{"formula": "MgZrPd2", "sg": "Fm-3m", "xc": "EAM (force field)", "unit cell volume [Å³]": 292.1, "number of formula units Z": 4}